## GaAlTeSe (space group P3m1, trigonal), neutral tellurium-on-selenium antisite (Te_Se) (site 1 of 4), 48-atom cell, from the pure elements
PET-OMat-S+D3(BJ) (machine-learned potential) results
E_f: 0.39 eV

## ZrTiIr2Co2Zn2 (space group P-4m2), neutral Zn vacancy (site 2 of 2), 32-atom cell, from the pure elements
GGA-PBEsol results
E_f: 2.65 eV

## Sr2Cu4AsSb3 (space group P-4m2, tetragonal), neutral strontium-site vacancy (V_Sr), 30-atom cell, from the pure elements
HSE results
remark: doubtful: it includes the strain energy of another functional's geometry
E_f: 3.78 eV

## LaFe2AsN (space group Cmcm), neutral N vacancy, N-rich
r²SCAN results
E_f: 3.09 eV

## HfVPd3Te10 (space group P1, triclinic), neutral tellurium-site vacancy (v_Te) (site 5 of 10), 30-atom cell, from the pure elements
HSE results
remark: doubtful: it includes the strain energy of another functional's geometry
E_f: 1.37 eV

## alpha-PbO2-type magnesium fluoride, neutral fluorine-site vacancy (V_F), F-rich
r²SCAN results
E_f: 7.29 eV

## SrPd4Si2 (space group P4_2/mnm, tetragonal), neutral strontium-site vacancy (V_Sr), 28-atom cell, from the pure elements
MACE-MPA-0 (machine-learned potential) results
E_f: 2.65 eV

## AgRhF5 (space group C2/c), neutral F vacancy (site 2 of 3), 28-atom cell, from the pure elements
r²SCAN results
E_f: 2.79 eV

## Chevrel-phase Mo6AgSe8, neutral selenium-site vacancy (V_Se) (next to 4 Mo), 30-atom cell, from the pure elements
GGA-PBEsol results
E_f: 2.27 eV

## Mn3Ge (space group I4/mmm), neutral Mn-on-Ge antisite, 32-atom cell, Mn-rich
r²SCAN results
E_f: 0.42 eV

## HfRh2Ga (space group I4/mmm, tetragonal), neutral gallium-site vacancy (V_Ga), 32-atom cell, from the pure elements
r²SCAN results
E_f: 2.72 eV

## CsKZn2As2 (space group P-3m1, trigonal), neutral zinc-site vacancy (V_Zn), 24-atom cell, from the pure elements
BLYP+D3(BJ) results
remark: doubtful: it includes the strain energy of another functional's geometry
E_f: 1.58 eV

## BiAlTe (space group Pnma, orthorhombic), neutral tellurium-site vacancy (V_Te), Te-rich
r²SCAN+rVV10 results
E_f: 3.13 eV

## MnI4 (space group P-1, triclinic), neutral manganese self-interstitial (Mn_i), 30-atom cell, Mn-rich
optB88-vdW results
remark: doubtful: it includes the strain energy of another functional's geometry
E_f: -1.38 eV

## Li2CdGe (space group Fm-3m, cubic), neutral cadmium-on-lithium antisite (Cd_Li), 32-atom cell, from the pure elements
MACE-MPA-0 (machine-learned potential) results
E_f: 0.85 eV

## KLiMgO2 (space group C2/m, monoclinic), neutral oxygen-site vacancy (V_O) (5-fold site), 30-atom cell, from the pure elements
GGA-PBEsol results
E_f: 6.27 eV